BaO5Ti2 (Pnma), substitutional C impurity at the O site, 4c site (0.33, 0.25, 0.07), most favorable growth conditions for this defect
functional: r2SCAN with HSE06 band edges
remark: further charges may be stable
ΔEf(q = 0) with the Fermi energy at the VBM: 4.23 eV
ΔEf(q = -1) with the Fermi energy at the VBM: 7.23 eV

Ag2MgS4Sn (I-4), substitutional Mn impurity at the Sn site, under the most favorable growth conditions for the defect
functional: r2SCAN with HSE06 band edges
remark: further charges may be stable
ΔEf(q = -1) with the Fermi energy at the VBM: 2.04 eV
ΔEf(q = -2) with the Fermi energy at the VBM: 3.73 eV

Mg3N4W (Pmn2_1), substitutional Al impurity at the Mg site, 4b site (0.25, 0.33, 0.5), under growth conditions most favorable to the defect
functional: r2SCAN with HSE06 band edges
remark: further charges may be stable
ΔEf(q = +1) with the Fermi energy at the VBM: -1.87 eV
ΔEf(q = 0) with the Fermi energy at the VBM: 1.87 eV
ΔEf(q = -1) with the Fermi energy at the VBM: 6.99 eV

AsSbSe3 (Pnma), Sb vacancy, under the most favorable growth conditions for the defect
functional: r2SCAN+rVV10 with HSE06 band edges
remark: further charges may be stable
ΔEf(q = +1) with the Fermi energy at the VBM: 0.54 eV
ΔEf(q = -1) with the Fermi energy at the VBM: 1.28 eV
ΔEf(q = -3) with the Fermi energy at the VBM: 1.88 eV

As4Ga4SZn (R3m), substitutional C impurity at the As site, Wyckoff 3a (0, 0, 0.75), at the chemical potential limit that most favors the defect
functional: r2SCAN with HSE06 band edges
ΔEf(q = 0) with the Fermi energy at the VBM: 1.66 eV
ΔEf(q = -1) with the Fermi energy at the VBM: 1.70 eV

valentinite (O3Sb2), substitutional N impurity at the O site, at (0.15, 0.06, 0.86), Wyckoff 8e, for the growth condition that minimizes the defect's E_f
functional: r2SCAN with HSE06 band edges
ΔEf(q = +1) with the Fermi energy at the VBM: 2.16 eV
ΔEf(q = 0) with the Fermi energy at the VBM: 2.74 eV
ΔEf(q = -1) with the Fermi energy at the VBM: 3.45 eV

Ag4Rb2S3 (C2/m), substitutional F impurity at the S site, Wyckoff 4i, x = 0.36, y = 0, z = 0.46, growth conditions giving the defect its lowest formation energy
functional: r2SCAN with HSE06 band edges
remark: further charges may be stable
ΔEf(q = +1) with the Fermi energy at the VBM: 0.64 eV
ΔEf(q = -1) with the Fermi energy at the VBM: 2.30 eV

rutile GeO2, substitutional Si impurity at the Ge site, under the most favorable growth conditions for the defect
functional: r2SCAN with HSE06 band edges
ΔEf(q = +1) with the Fermi energy at the VBM: 0.40 eV
ΔEf(q = 0) with the Fermi energy at the VBM: 0.61 eV

CdCu2Se3SiTe (Cm), Se-on-Te antisite, under the most favorable growth conditions for the defect
functional: r2SCAN with HSE06 band edges
remark: Its formation energy is below zero at every Fermi level, so either the crystal takes up this defect in bulk, or a competing phase that would limit it isn't listed
ΔEf(q = 0) with the Fermi energy at the VBM: -0.12 eV

Ca5Bi3F (I4/mcm), Bi on F's site, in the growth that favours it most
functional: r2SCAN+rVV10 with HSE06 band edges
remark: further charges may be stable
ΔEf(q = 0) with the Fermi energy at the VBM: 2.47 eV
ΔEf(q = -1) with the Fermi energy at the VBM: 2.66 eV
ΔEf(q = -2) with the Fermi energy at the VBM: 3.34 eV

Al2Fe3Si3 (P-1), Fe vacancy, Wyckoff 2i, x = 0.36, y = 0.03, z = 0.23, growth conditions giving the defect its lowest formation energy
functional: r2SCAN with HSE06 band edges
ΔEf(q = -2) with the Fermi energy at the VBM: 2.12 eV

ordered CuGaSe0.5S1.5 (C2), S vacancy, 4c site (0.25, 0.24, 0.25), most favorable growth conditions for this defect
functional: r2SCAN with HSE06 band edges
remark: further charges may be stable
ΔEf(q = 0) with the Fermi energy at the VBM: 1.70 eV
ΔEf(q = -1) with the Fermi energy at the VBM: 3.16 eV
ΔEf(q = -2) with the Fermi energy at the VBM: 4.94 eV

Bi4Hf3Ni4 (I-42m), substitutional Sb impurity at the Bi site, at (0, 0, 0.27), Wyckoff 4e, for the growth condition that minimizes the defect's E_f
functional: r2SCAN with HSE06 band edges
ΔEf(q = 0) with the Fermi energy at the VBM: -0.06 eV

Ag3Al2InSe6 (I-4), Al vacancy, 2d (0, 0.5, 0.75), growth limit minimizing the defect's ΔHf
functional: r2SCAN+rVV10 with HSE06 band edges
ΔEf(q = +2) with the Fermi energy at the VBM: 1.86 eV
ΔEf(q = 0) with the Fermi energy at the VBM: 2.09 eV
ΔEf(q = -2) with the Fermi energy at the VBM: 3.87 eV
ΔEf(q = -3) with the Fermi energy at the VBM: 5.28 eV

Cd2Na14O9 (P-3), substitutional Li impurity at the Cd site, under the most favorable growth conditions for the defect
functional: r2SCAN with HSE06 band edges
remark: further charges may be stable
ΔEf(q = +1) with the Fermi energy at the VBM: 1.14 eV
ΔEf(q = -1) with the Fermi energy at the VBM: 2.28 eV

pyrite-type N2Pt, H in an interstitial position, under the most favorable growth conditions for the defect
functional: r2SCAN with HSE06 band edges
ΔEf(q = +1) with the Fermi energy at the VBM: 2.09 eV
ΔEf(q = 0) with the Fermi energy at the VBM: 3.38 eV
ΔEf(q = -1) with the Fermi energy at the VBM: 5.29 eV

alpha-GeTe (R3m), substitutional Ga impurity at the Ge site, under the most favorable growth conditions for the defect
functional: r2SCAN+rVV10 with HSE06 band edges
ΔEf(q = 0) with the Fermi energy at the VBM: 0.74 eV
ΔEf(q = -1) with the Fermi energy at the VBM: 0.74 eV

Bi4Se3S3 (Pmc21), N on S's site, site 2a at 0 0.31 0.87, in the growth that favours it most
functional: r2SCAN+rVV10 with HSE06 band edges
remark: further charges may be stable
ΔEf(q = +3) with the Fermi energy at the VBM: 1.17 eV
ΔEf(q = +2) with the Fermi energy at the VBM: 1.86 eV
ΔEf(q = +1) with the Fermi energy at the VBM: 2.46 eV
ΔEf(q = -1) with the Fermi energy at the VBM: 3.68 eV

GaInO4Zn (R3m), substitutional Se impurity at the O site, Wyckoff 3a (0, 0, 0.36), at the chemical potential limit that most favors the defect
functional: r2SCAN with HSE06 band edges
remark: further charges may be stable
ΔEf(q = +4) with the Fermi energy at the VBM: -1.88 eV
ΔEf(q = +3) with the Fermi energy at the VBM: -0.71 eV
ΔEf(q = +2) with the Fermi energy at the VBM: -0.06 eV
ΔEf(q = +1) with the Fermi energy at the VBM: 0.88 eV
ΔEf(q = 0) with the Fermi energy at the VBM: 2.10 eV

InMgS4Y (Imma), In vacancy, under the most favorable growth conditions for the defect
functional: r2SCAN with HSE06 band edges
ΔEf(q = -3) with the Fermi energy at the VBM: 6.91 eV

MgP4 (P2_1/c), substitutional Se impurity at the P site, at (0.25, 0.21, 0.75), Wyckoff 4e, for the growth condition that minimizes the defect's E_f
functional: r2SCAN with HSE06 band edges
ΔEf(q = +1) with the Fermi energy at the VBM: 0.54 eV
ΔEf(q = 0) with the Fermi energy at the VBM: 1.60 eV
ΔEf(q = -1) with the Fermi energy at the VBM: 2.88 eV

monoclinic CaO6Sr2W, Ca vacancy, under the most favorable growth conditions for the defect
functional: r2SCAN with HSE06 band edges
ΔEf(q = +1) with the Fermi energy at the VBM: 1.87 eV
ΔEf(q = -1) with the Fermi energy at the VBM: 4.59 eV
ΔEf(q = -2) with the Fermi energy at the VBM: 5.97 eV

Hf2TiS6 (C2/m), F on S's site, site 4i at 0.37 0 0.98, in the growth that favours it most
functional: r2SCAN+rVV10 with HSE06 band edges
remark: further charges may be stable
ΔEf(q = +1) with the Fermi energy at the VBM: -0.18 eV
ΔEf(q = 0) with the Fermi energy at the VBM: 0.77 eV

ordered In0.5Ga1.5O3 (P-1), substitutional Fe impurity at the Ga site, Wyckoff 2i, x = 0.42, y = 0.69, z = 0.82, growth conditions giving the defect its lowest formation energy
functional: r2SCAN with HSE06 band edges
ΔEf(q = +2) with the Fermi energy at the VBM: -1.82 eV
ΔEf(q = -1) with the Fermi energy at the VBM: 4.30 eV

Mg2HgTe3 (Cc), Mg vacancy, site 4a at 0.0 0.25 0.5, in the growth that favours it most
functional: r2SCAN+rVV10 with HSE06 band edges
remark: further charges may be stable
ΔEf(q = +2) with the Fermi energy at the VBM: 1.07 eV
ΔEf(q = 0) with the Fermi energy at the VBM: 1.98 eV
ΔEf(q = -1) with the Fermi energy at the VBM: 2.40 eV
ΔEf(q = -2) with the Fermi energy at the VBM: 3.33 eV

BiIO4 (Pca2_1), substitutional F impurity at the O site, 4a site (0.24, 0.0, 0.74), in equilibrium with the host's decomposition products
functional: r2SCAN+rVV10 with HSE06 band edges
ΔEf(q = +1) with the Fermi energy at the VBM: -1.05 eV
ΔEf(q = 0) with the Fermi energy at the VBM: 2.48 eV
ΔEf(q = -1) with the Fermi energy at the VBM: 4.27 eV

N12OP6Zn4 (I-43m), O vacancy, equilibrated with the crystal's decomposition phases
functional: r2SCAN with HSE06 band edges
remark: further charges may be stable
ΔEf(q = +2) with the Fermi energy at the VBM: -1.78 eV
ΔEf(q = +1) with the Fermi energy at the VBM: 0.16 eV
ΔEf(q = 0) with the Fermi energy at the VBM: 1.67 eV

C16H17N3O4 (P-1), O vacancy, Wyckoff position 2i (0.39, 0.95, 0.74), chemical potentials set by the decomposition products
functional: r2SCAN+rVV10 with HSE06 band edges
remark: Its formation energy is below zero at every Fermi level, so either the crystal takes up this defect in bulk, or a competing phase that would limit it isn't listed
ΔEf(q = 0) with the Fermi energy at the VBM: -0.81 eV

MoTe2 (P-6m2), substitutional N impurity at the Te site, 2h position, fractional coordinates 1/3, 2/3, 0.08, in the growth environment where the defect forms most easily
functional: r2SCAN+rVV10 with HSE06 band edges
ΔEf(q = +1) with the Fermi energy at the VBM: 1.52 eV
ΔEf(q = 0) with the Fermi energy at the VBM: 1.69 eV
ΔEf(q = -1) with the Fermi energy at the VBM: 2.43 eV

ordered InAs0.75P0.25 (Pmm2), As-on-P antisite, under the most favorable growth conditions for the defect
functional: r2SCAN+rVV10 with HSE06 band edges
ΔEf(q = 0) with the Fermi energy at the VBM: 0.03 eV

Ga3N3OZn (P1), Zn vacancy, 1a site (0.16, 0.82, 0.25), in equilibrium with the host's decomposition products
functional: r2SCAN with HSE06 band edges
ΔEf(q = +2) with the Fermi energy at the VBM: 3.51 eV
ΔEf(q = -1) with the Fermi energy at the VBM: 5.49 eV
ΔEf(q = -2) with the Fermi energy at the VBM: 7.32 eV

Al4CO4 (Cmc2_1), substitutional N impurity at the C site, under the most favorable growth conditions for the defect
functional: r2SCAN with HSE06 band edges
remark: further charges may be stable
ΔEf(q = +1) with the Fermi energy at the VBM: -2.46 eV
ΔEf(q = -1) with the Fermi energy at the VBM: 7.67 eV